First-principles data

Compound	Theory	ρph(300 K) along the best-conducting direction (r2SCAN, SOC-corrected where applicable) [μΩ·cm]
WC-type vanadium(III) nitride	DFT (r2SCAN)	19.20